First-principles data

| formula | space group | theory | result |
|---|---|---|---|
| Cu2GaSr | P6_3/mmc, No. 194 | r²SCAN | bare intraband plasma frequency ħω_p 5.74 eV; minimum principal-axis bare plasma energy ħω_p,min 2.52 eV; lowest plasmon excitation energy 3.25 eV; photon-energy span of the clear window above the plasmon 0.00 eV; plasmonic figure of merit −ε′/ε″ at 633 nm 0.82; percentage of solar radiation absorbed by an opaque slab 34 % |
| L12 CoPd3 | - | r²SCAN | bare intraband plasma frequency ħω_p 6.26 eV; lowest plasmon excitation energy 7.73 eV; plasmonic figure of merit −ε′/ε″ at 633 nm 0.56; percentage of solar radiation absorbed by an opaque slab 30 %; luminous transmittance of a 10 nm thick film 20 %; mean ε2 over 800–2500 nm (interband only, no Drude term) 36 |
| Ag3La2 | Fdd2, No. 43 | r²SCAN | bare intraband plasma frequency ħω_p 2.17 eV; minimum principal-axis bare plasma energy ħω_p,min 2.01 eV; lowest plasmon excitation energy 10.06 eV; plasmonic figure of merit −ε′/ε″ at 633 nm 0.73; percentage of solar radiation absorbed by an opaque slab 35 %; luminous transmittance of a 10 nm thick film 34 % |
| As2Rh9Sn3Y3 | P-62m, No. 189 | r²SCAN | bare intraband plasma frequency ħω_p 3.32 eV; minimum principal-axis bare plasma energy ħω_p,min 1.93 eV; lowest plasmon excitation energy 17.72 eV; percentage of solar radiation absorbed by an opaque slab 44 %; luminous transmittance of a 10 nm thick film 26 %; hyperbolic bandwidth 0.00 eV |
| Al8SrY3 | R3m, No. 160 | r²SCAN | bare intraband plasma frequency ħω_p 3.36 eV; minimum principal-axis bare plasma energy ħω_p,min 3.18 eV; lowest plasmon excitation energy 13.90 eV; percentage of solar radiation absorbed by an opaque slab 41 %; luminous transmittance of a 10 nm thick film 16 %; hyperbolic bandwidth 0.00 eV |
| CaPd | Pnma, No. 62 | r²SCAN | bare intraband plasma frequency ħω_p 2.45 eV; minimum principal-axis bare plasma energy ħω_p,min 2.32 eV; lowest plasmon excitation energy 6.97 eV; plasmonic figure of merit −ε′/ε″ at 633 nm 0.44; percentage of solar radiation absorbed by an opaque slab 42 %; luminous transmittance of a 10 nm thick film 40 % |
| Zr4C2S | R-3m | r²SCAN | bare intraband plasma frequency ħω_p 2.01 eV; minimum principal-axis bare plasma energy ħω_p,min 0.92 eV; lowest plasmon excitation energy 19.27 eV; percentage of solar radiation absorbed by an opaque slab 50 %; luminous transmittance of a 10 nm thick film 39 %; hyperbolic bandwidth 0.00 eV |
| Ni4Si | I4/m, No. 87 | r²SCAN | bare intraband plasma frequency ħω_p 4.56 eV; minimum principal-axis bare plasma energy ħω_p,min 4.23 eV; lowest plasmon excitation energy 19.31 eV; plasmonic figure of merit −ε′/ε″ at 633 nm 0.57; percentage of solar radiation absorbed by an opaque slab 34 %; luminous transmittance of a 10 nm thick film 27 % |
| Ca5Sn4 | C2/m, No. 12 | r²SCAN | bare intraband plasma frequency ħω_p 1.67 eV; minimum principal-axis bare plasma energy ħω_p,min 0.97 eV; lowest plasmon excitation energy 12.22 eV; percentage of solar radiation absorbed by an opaque slab 55 %; luminous transmittance of a 10 nm thick film 24 %; hyperbolic bandwidth 0.00 eV |
| Bi4La2NiRh | P-4m2, No. 115 | r2SCAN+rVV10 | bare intraband plasma frequency ħω_p 4.18 eV; minimum principal-axis bare plasma energy ħω_p,min 2.33 eV; lowest plasmon excitation energy 13.61 eV; plasmonic figure of merit −ε′/ε″ at 633 nm 0.24; percentage of solar radiation absorbed by an opaque slab 41 %; luminous transmittance of a 10 nm thick film 39 % |
| GaRu6Zr5 | Immm, No. 71 | r²SCAN | bare intraband plasma frequency ħω_p 3.65 eV; minimum principal-axis bare plasma energy ħω_p,min 3.41 eV; lowest plasmon excitation energy 13.31 eV; percentage of solar radiation absorbed by an opaque slab 47 %; luminous transmittance of a 10 nm thick film 20 %; hyperbolic bandwidth 0.00 eV |
| Al40Ba21 | P31m, No. 157 | r²SCAN | bare intraband plasma frequency ħω_p 1.26 eV; minimum principal-axis bare plasma energy ħω_p,min 0.76 eV; lowest plasmon excitation energy 10.79 eV; percentage of solar radiation absorbed by an opaque slab 42 %; luminous transmittance of a 10 nm thick film 21 %; hyperbolic bandwidth 0.00 eV |
| Al8BC5 | R-3m, No. 166 | r²SCAN | bare intraband plasma frequency ħω_p 2.53 eV; minimum principal-axis bare plasma energy ħω_p,min 0.68 eV; lowest plasmon excitation energy 1.64 eV; photon-energy span of the clear window above the plasmon 0.00 eV; percentage of solar radiation absorbed by an opaque slab 69 %; luminous transmittance of a 10 nm thick film 89 % |
| GeMgNiRh | F-43m, No. 216 | r²SCAN | bare intraband plasma frequency ħω_p 5.65 eV; lowest plasmon excitation energy 18.10 eV; percentage of solar radiation absorbed by an opaque slab 44 %; luminous transmittance of a 10 nm thick film 35 %; mean ε2 over 800–2500 nm (interband only, no Drude term) 15 |
| Fe3Ir | Fm-3m, No. 225 | r²SCAN | bare intraband plasma frequency ħω_p 5.56 eV; lowest plasmon excitation energy 15.95 eV; plasmonic figure of merit −ε′/ε″ at 633 nm 0.14; percentage of solar radiation absorbed by an opaque slab 38 %; luminous transmittance of a 10 nm thick film 21 %; mean ε2 over 800–2500 nm (interband only, no Drude term) 38 |
| AuInScZn | F-43m, No. 216 | r²SCAN | bare intraband plasma frequency ħω_p 5.61 eV; lowest plasmon excitation energy 12.58 eV; interband transition threshold 0.41 eV; plasmonic figure of merit −ε′/ε″ at 633 nm 0.35; percentage of solar radiation absorbed by an opaque slab 39 %; luminous transmittance of a 10 nm thick film 21 % |
| Rh5Ta3 | Cmmm, No. 65 | r²SCAN | bare intraband plasma frequency ħω_p 4.18 eV; minimum principal-axis bare plasma energy ħω_p,min 3.54 eV; percentage of solar radiation absorbed by an opaque slab 41 %; luminous transmittance of a 10 nm thick film 16 %; hyperbolic bandwidth 0.00 eV; mean ε2 over 800–2500 nm (interband only, no Drude term) 40 |
| AlRu2Sc | Imm2, No. 44 | r²SCAN | bare intraband plasma frequency ħω_p 2.90 eV; minimum principal-axis bare plasma energy ħω_p,min 2.53 eV; lowest plasmon excitation energy 16.61 eV; percentage of solar radiation absorbed by an opaque slab 44 %; luminous transmittance of a 10 nm thick film 20 %; hyperbolic bandwidth 0.00 eV |
| Y3ScZn8 | R3m | r²SCAN | bare intraband plasma frequency ħω_p 3.63 eV; minimum principal-axis bare plasma energy ħω_p,min 3.52 eV; lowest plasmon excitation energy 13.39 eV; plasmonic figure of merit −ε′/ε″ at 633 nm 0.70; percentage of solar radiation absorbed by an opaque slab 36 %; luminous transmittance of a 10 nm thick film 36 % |
| BiHfSnO6 | P42nm | r²SCAN | bare intraband plasma frequency ħω_p 2.35 eV; minimum principal-axis bare plasma energy ħω_p,min 0.50 eV; lowest plasmon excitation energy 1.25 eV; photon-energy span of the clear window above the plasmon 0.54 eV; percentage of solar radiation absorbed by an opaque slab 74 %; luminous transmittance of a 10 nm thick film 73 % |
| Ag2BaInMg | I-4m2, No. 119 | r²SCAN | bare intraband plasma frequency ħω_p 4.80 eV; minimum principal-axis bare plasma energy ħω_p,min 3.68 eV; lowest plasmon excitation energy 8.17 eV; plasmonic figure of merit −ε′/ε″ at 633 nm 1.5; percentage of solar radiation absorbed by an opaque slab 29 %; luminous transmittance of a 10 nm thick film 45 % |
| Au4Ba2GaSn3 | P-4m2, No. 115 | r²SCAN | bare intraband plasma frequency ħω_p 4.84 eV; minimum principal-axis bare plasma energy ħω_p,min 3.89 eV; lowest plasmon excitation energy 10.83 eV; plasmonic figure of merit −ε′/ε″ at 633 nm 0.29; percentage of solar radiation absorbed by an opaque slab 39 %; luminous transmittance of a 10 nm thick film 31 % |
| BaCePt2As2 | P-3m1 | r²SCAN | bare intraband plasma frequency ħω_p 2.81 eV; minimum principal-axis bare plasma energy ħω_p,min 0.48 eV; lowest plasmon excitation energy 12.54 eV; percentage of solar radiation absorbed by an opaque slab 55 %; luminous transmittance of a 10 nm thick film 40 %; hyperbolic bandwidth 0.07 eV |
| Ge2IrNd | Immm, No. 71 | r²SCAN | bare intraband plasma frequency ħω_p 3.12 eV; minimum principal-axis bare plasma energy ħω_p,min 2.21 eV; lowest plasmon excitation energy 16.68 eV; percentage of solar radiation absorbed by an opaque slab 51 %; luminous transmittance of a 10 nm thick film 30 %; hyperbolic bandwidth 0.00 eV |
| TiIr | Pm-3m | r²SCAN | bare intraband plasma frequency ħω_p 5.46 eV; lowest plasmon excitation energy 11.72 eV; percentage of solar radiation absorbed by an opaque slab 44 %; luminous transmittance of a 10 nm thick film 22 %; mean ε2 over 800–2500 nm (interband only, no Drude term) 27 |
| GaHfRu | P-62m, No. 189 | r²SCAN | bare intraband plasma frequency ħω_p 3.42 eV; minimum principal-axis bare plasma energy ħω_p,min 3.26 eV; lowest plasmon excitation energy 18.78 eV; percentage of solar radiation absorbed by an opaque slab 47 %; luminous transmittance of a 10 nm thick film 28 %; hyperbolic bandwidth 0.00 eV |
| praseodymium bismuthide (PrBi) | Fm-3m, No. 225 | r2SCAN+rVV10 | bare intraband plasma frequency ħω_p 2.24 eV; lowest plasmon excitation energy 12.36 eV; percentage of solar radiation absorbed by an opaque slab 58 %; luminous transmittance of a 10 nm thick film 33 %; mean ε2 over 800–2500 nm (interband only, no Drude term) 13 |
| Sr2Pt2GaAl | Ibam | r²SCAN | bare intraband plasma frequency ħω_p 4.67 eV; minimum principal-axis bare plasma energy ħω_p,min 2.13 eV; lowest plasmon excitation energy 11.90 eV; plasmonic figure of merit −ε′/ε″ at 633 nm 0.16; percentage of solar radiation absorbed by an opaque slab 40 %; luminous transmittance of a 10 nm thick film 36 % |
| GeLaRh2Sn | P4/nmm, No. 129 | r²SCAN | bare intraband plasma frequency ħω_p 4.13 eV; minimum principal-axis bare plasma energy ħω_p,min 3.08 eV; lowest plasmon excitation energy 14.35 eV; plasmonic figure of merit −ε′/ε″ at 633 nm 0.10; percentage of solar radiation absorbed by an opaque slab 44 %; luminous transmittance of a 10 nm thick film 33 % |
| Al2Ir2PdZnZr3 | Amm2, No. 38 | r²SCAN | bare intraband plasma frequency ħω_p 3.48 eV; minimum principal-axis bare plasma energy ħω_p,min 2.20 eV; lowest plasmon excitation energy 16.76 eV; percentage of solar radiation absorbed by an opaque slab 43 %; luminous transmittance of a 10 nm thick film 18 %; hyperbolic bandwidth 0.00 eV |
| Sc2MgIn5 | Amm2 | r²SCAN | bare intraband plasma frequency ħω_p 4.29 eV; minimum principal-axis bare plasma energy ħω_p,min 4.17 eV; lowest plasmon excitation energy 12.19 eV; plasmonic figure of merit −ε′/ε″ at 633 nm 0.35; percentage of solar radiation absorbed by an opaque slab 34 %; luminous transmittance of a 10 nm thick film 18 % |
| SrRh2Sb | R-3m | r²SCAN | bare intraband plasma frequency ħω_p 3.37 eV; minimum principal-axis bare plasma energy ħω_p,min 0.91 eV; lowest plasmon excitation energy 7.84 eV; percentage of solar radiation absorbed by an opaque slab 49 %; luminous transmittance of a 10 nm thick film 40 %; hyperbolic bandwidth 0.18 eV |